r²SCAN+rVV10 shifted to the HSE06 gap predicts that C3H3N3S3 in P-1 has a refractive index at 589 nm (at 24° from b) of 1.70, a refractive index at 589 nm (at 50° from a) of 2.40 and a refractive index at 589 nm (at 36° from c) of 2.48.
r2SCAN meta-GGA predicts that the (001) surface of NbCoB2 in Pnma has a surface energy of 2.73 J/m2.
PET-OMat-S (machine-learned potential) gives Zn3Se2Te in Pmm2 a lowest optical phonon at the zone centre (negative if imaginary) of 39.50 cm⁻¹.
r2SCAN meta-GGA predicts that ZnInAlS4 in I-4 (+3% biaxial strain in the (100) plane) has a lowest optical phonon at the zone centre (negative if imaginary) of 89.85 cm⁻¹, a mean electronic relative permittivity of 5.051 and a long-wavelength refractive index (mean over directions) of 2.247.